First-principles data

- Mo₀.₅₄B₀.₄P₀.₀₆ glass: r2SCAN (remark: a learned potential made the glass; this method failed its lab check) total thermal conductivity κ_tot at T = 300 K 5.38 W/m·K, κe at 300 K 4.71 W/m·K, phonon contribution to the thermal conductivity at 300 K 0.67 W/m·K
- amorphous Ta80Si20: r2SCAN (remark: a learned potential made the glass; this method failed its lab check) total thermal conductivity κ_tot at T = 300 K 4.64 W/m·K, κe at 300 K 4.17 W/m·K, phonon contribution to the thermal conductivity at 300 K 0.47 W/m·K